Computed values

ScAu3 (I4/mmm, #139)
functional: r²SCAN
root-mean-square Fermi velocity: 6.74 10⁵ m/s
plasma frequency along a: 5.46 eV
plasma frequency along b: 5.46 eV
plasma frequency along c: 4.56 eV